Simulation summary

r2SCAN + SOC run on SrYAuTeSe2 (Cmcm) finished: valence spin splitting = 0.00 meV, valence spin splitting coefficient α = 0.00 eV Å, conduction spin splitting = 0.00 meV, conduction spin splitting coefficient α = 0.00 eV Å
r2SCAN + SOC run on Li2Ga3SbO8 (R-3m) finished: valence spin splitting = 0.00 meV, valence spin splitting coefficient α = 0.00 eV Å, conduction spin splitting = 0.00 meV, conduction spin splitting coefficient α = 0.00 eV Å
r2SCAN + SOC run on AuP10 (P-1) finished: valence spin splitting = 0.00 meV, valence spin splitting coefficient α = 0.00 eV Å, conduction spin splitting = 0.00 meV, conduction spin splitting coefficient α = 0.00 eV Å
r2SCAN + SOC run on Ba3Ge2P4 (C2/c) finished: valence spin splitting = 0.00 meV, valence spin splitting coefficient α = 0.00 eV Å, conduction spin splitting = 0.00 meV, conduction spin splitting coefficient α = 0.00 eV Å
r2SCAN + SOC run on Ac2MgSnO6 (P21/c) finished: valence spin splitting = 0.00 meV, valence spin splitting coefficient α = 0.00 eV Å, conduction spin splitting = 0.00 meV, conduction spin splitting coefficient α = 0.00 eV Å
r2SCAN + SOC run on NaLaMgH6 (P3) finished: valence spin splitting = 14 meV, conduction spin splitting = 7 meV
r2SCAN + SOC run on vlodavetsite (Ca2Al(SO4)2ClF2·4H2O) finished: valence spin splitting = 0.00 meV, valence spin splitting coefficient α = 0.00 eV Å, conduction spin splitting = 0.00 meV, conduction spin splitting coefficient α = 0.00 eV Å
r2SCAN + SOC run on C11H17N5O (P-1) finished: valence spin splitting = 0.00 meV, valence spin splitting coefficient α = 0.00 eV Å, conduction spin splitting = 0.00 meV, conduction spin splitting coefficient α = 0.00 eV Å